Computed values

- HfCo<sub>2</sub> (Fd-3m): r2SCAN (remark: doubtful) unit cell volume (24 atoms) 325.4 Å³, volume per atom 13.56 Å³